First-principles data

rocksalt AlN, Si atom occupying an Al lattice site by r2SCAN with HSE06 band edges → unpaired-electron count n_unp at a net charge of +1 0.00, unpaired-electron count n_unp at a net charge of 0 1, unpaired-electron count n_unp at a net charge of -1 0.00
Ca2Sb2O7 (Imma), Co on Sb's site, site 4d at 0.25 0.25 0.75 by r2SCAN with HSE06 band edges (remark: further charges may be stable) → unpaired-electron count n_unp at a net charge of +1 3, unpaired-electron count n_unp at a net charge of 0 2, unpaired-electron count n_unp at a net charge of -1 1, unpaired-electron count n_unp at a net charge of -2 0.00
orthorhombic LaPS (No. 62), As atom occupying a S lattice site, Wyckoff 4c, x = 0.01, y = 0.25, z = 0.31 by r2SCAN with HSE06 band edges → unpaired-electron count n_unp at a net charge of +1 0.00, unpaired-electron count n_unp at a net charge of 0 1, unpaired-electron count n_unp at a net charge of -1 0.00
rhombohedral PtO2N2 (No. 166), vacancy on the O sublattice by r2SCAN+rVV10 with HSE06 band edges → unpaired-electron count n_unp at a net charge of 0 0.00, unpaired-electron count n_unp at a net charge of -1 1, unpaired-electron count n_unp at a net charge of -2 2
tetragonal Ag2BeSnS4 (No. 82), Li atom occupying a Be lattice site by r2SCAN with HSE06 band edges → unpaired-electron count n_unp at a net charge of +1 0.00, unpaired-electron count n_unp at a net charge of 0 1, unpaired-electron count n_unp at a net charge of -1 0.00
monoclinic LaV3O9 (No. 11), vanadium on the La site by r2SCAN with HSE06 band edges (remark: further charges may be stable) → unpaired-electron count n_unp at a net charge of +2 0.00, unpaired-electron count n_unp at a net charge of +1 1, unpaired-electron count n_unp at a net charge of -1 3
2H-WS2, interstitial B atom by r2SCAN+rVV10 with HSE06 band edges (remark: further charges may be stable) → unpaired-electron count n_unp at a net charge of +2 1, unpaired-electron count n_unp at a net charge of +1 0.00, unpaired-electron count n_unp at a net charge of 0 1, unpaired-electron count n_unp at a net charge of -1 0.00
monoclinic Y2(CN2)3 (No. 12), Y interstitial by r2SCAN with HSE06 band edges → unpaired-electron count n_unp at a net charge of +3 0.00, unpaired-electron count n_unp at a net charge of +2 1
Ag2CdO4 (I41/a), interstitial Ag by r2SCAN with HSE06 band edges (remark: further charges may be stable) → unpaired-electron count n_unp at a net charge of +2 1, unpaired-electron count n_unp at a net charge of +1 0.00, unpaired-electron count n_unp at a net charge of 0 1
monoclinic Zn3Te2Se (No. 9), Te interstitial by r2SCAN+rVV10 with HSE06 band edges (remark: further charges may be stable) → unpaired-electron count n_unp at a net charge of +2 0.00, unpaired-electron count n_unp at a net charge of 0 0.00, unpaired-electron count n_unp at a net charge of -1 1
monoclinic GaAl7N8 (No. 8), C atom occupying a N lattice site, site 2a: 0.81 0 1 by r2SCAN with HSE06 band edges → unpaired-electron count n_unp at a net charge of +2 3, unpaired-electron count n_unp at a net charge of +1 2, unpaired-electron count n_unp at a net charge of 0 1, unpaired-electron count n_unp at a net charge of -1 0.00
monoclinic IrSbP (No. 14), vacancy on the P sublattice by r2SCAN with HSE06 band edges (remark: further charges may be stable) → unpaired-electron count n_unp at a net charge of 0 1, unpaired-electron count n_unp at a net charge of -1 0.00
Cd2(SO4)(OH)2 (C2/c), Cd vacancy by r2SCAN with HSE06 band edges → unpaired-electron count n_unp at a net charge of +1 1, unpaired-electron count n_unp at a net charge of 0 0.00, unpaired-electron count n_unp at a net charge of -1 1, unpaired-electron count n_unp at a net charge of -2 0.00
rhombohedral K4ZnAs2 (No. 166), K on the Zn site by r2SCAN+rVV10 with HSE06 band edges → unpaired-electron count n_unp at a net charge of +2 1, unpaired-electron count n_unp at a net charge of +1 0.00, unpaired-electron count n_unp at a net charge of 0 1
tetragonal Ag2MgSnS4 (No. 82), vacancy on the Ag sublattice, Wyckoff 2c, x = 0, y = 0.5, z = 0.25 by r2SCAN with HSE06 band edges (remark: further charges may be stable) → unpaired-electron count n_unp at a net charge of 0 1, unpaired-electron count n_unp at a net charge of -1 0.00
rhombohedral Ag3BO3 (No. 167), O interstitial by r2SCAN with HSE06 band edges (remark: further charges may be stable) → unpaired-electron count n_unp at a net charge of 0 2, unpaired-electron count n_unp at a net charge of -1 1, unpaired-electron count n_unp at a net charge of -2 0.00